Calculated properties

[r²SCAN] rhombohedral Ti₃NbC₂ (R3̄m), dilute-limit S incorporation: C-site substitutional solution enthalpy of S = -2.56 eV, E_sol(S_C) at the solubility limit = 1.04 eV, S_C defect relaxation volume ΔV_rel = 6.5 Å^3